When AlY3O6 [#148] is calculated with r2SCAN, the unit-cell volume (hexagonal axes, 60 atoms) is 778.6 Å³ and the volume per atom is 12.98 Å³. When ordered GeS0.75Se1.25 [#5] is calculated with SevenNet-l3i5 (machine-learned potential), the unit-cell volume is 669.6 Å³, the number of atoms in the cell is 24 and the volume per atom is 27.90 Å³. We ran r2SCAN on Ga2AlIn3Sb6 [#157] and found that its unit-cell volume (Z = 1) is 385.1 Å³. We ran SevenNet-0 (machine-learned potential) on TiRhCoCd [F-43m] and found that its unit-cell volume is 238.4 Å³, its number of atoms in the cell is 16 and its volume per atom is 14.90 Å³. We ran PBEsol on Hg2S [#224] and found that its unit-cell volume (Z = 2) is 213.4 Å³. When ZnAu2GeS4 [#82] is calculated with PET-MAD-S 1.6 (machine-learned potential), the unit-cell volume is 335.5 Å³, the number of atoms in the cell is 16 and the volume per atom is 20.97 Å³. When Bi2SbAs5Te6 [#6] is calculated with HSE06, the unit-cell volume (Z = 1) is 410.5 Å³. When monoclinic GeP [C2/m] is calculated with r2SCAN, the unit-cell volume is 548.4 Å³ and the number of atoms in the cell is 24. When Zn2GeO4 [#74] is calculated with PBEsol, the unit-cell volume is 293.0 Å³ and the number of atoms in the cell is 28. We ran r2SCAN on antiperovskite Mg3SbN and found that its unit-cell volume (Z = 1) is 81.95 Å³ and its volume per atom is 16.39 Å³. We ran r2SCAN on Ca2Ag [P-62m] and found that its unit-cell volume is 275.1 Å³, its number of atoms in the cell is 9 and its volume per atom is 30.57 Å³. When Ag2GeO3 [#44] is calculated with MACE-MPA-0 (machine-learned potential), the unit-cell volume (Z = 2) is 182.0 Å³ and the volume per atom is 15.16 Å³. When YSc2GaC [P4/mmm] is calculated with PBEsol, the unit-cell volume (Z = 1) is 95.11 Å³. When TiTa2B4 [Immm] is calculated with LDA, the unit-cell volume is 136.5 Å³ and the number of atoms in the cell is 14. When InAg3Sr2 [#8] is calculated with PET-OMat-S (machine-learned potential), the unit-cell volume is 328.5 Å³ and the number of atoms in the cell is 12. When MoBi2O5 [#29] is calculated with r2SCAN+rVV10, the unit-cell volume (Z = 8) is 938.9 Å³ and the volume per atom is 14.67 Å³. When orthorhombic BaSi2 is calculated with r2SCAN, the unit-cell volume (Z = 8) is 708.6 Å³. We ran LDA on α-NiS [P63/mmc] and found that its unit-cell volume is 49.33 Å³ and its number of formula units Z is 2. When InCuBr4 [#82] is calculated with r2SCAN-L (remark: doubtful: it relaxed to a cell whose proportions differ from the given one's by over 8%), the unit-cell volume (Z = 2) is 374.6 Å³. We ran PBE on MgAl5 [P2/m] and found that its unit-cell volume is 104.3 Å³ and its number of formula units Z is 1. When Pb2HfSnO6 [C2/m] is calculated with LDA, the unit-cell volume (Z = 2) is 264.6 Å³ and the volume per atom is 13.23 Å³. When LiMnScS3 [P6322] is calculated with r2SCAN+rVV10, the unit-cell volume (12 atoms) is 209.4 Å³. We ran HSE06 on CuAuLu2 [#26] and found that its unit-cell volume (8 atoms) is 175.2 Å³ and its volume per atom is 21.90 Å³. When Ce2AsO2 [#194] is calculated with r2SCAN, the unit-cell volume is 191.4 Å³ and the number of atoms in the cell is 10. We ran HSE06+D3 on Ba2AsF [Pca21] and found that its unit-cell volume is 468.2 Å³ and its number of formula units Z is 4. We ran PBEsol on NbLu3O7 [#63] and found that its unit-cell volume (44 atoms) is 541.5 Å³. We ran SevenNet-l3i5+D3(BJ) (machine-learned potential) on Bi2Sr4O [#139] and found that its unit-cell volume (Z = 2) is 435.3 Å³. When Na4NiI6F [Cm] is calculated with r2SCAN+U+rVV10, the unit-cell volume (48 atoms) is 1520 Å³. We ran HSE06 on AlMgLuO4 [#62] and found that its unit-cell volume is 278.3 Å³, its number of formula units Z is 4 and its volume per atom is 9.940 Å³. When Sn2CaSrO6 [#123] is calculated with r2SCAN, the unit-cell volume (10 atoms) is 131.8 Å³. We ran r2SCAN on Sm3InC [Pm-3m] and found that its unit-cell volume (5 atoms) is 128.5 Å³. When BiAu4Ag4 [#139] is calculated with r2SCAN, the unit-cell volume is 337.3 Å³ and the number of formula units Z is 2.